DFT results

CrCsO7V2 (P2/c) by HSE06 => energy of bipolar splitting 0.13 eV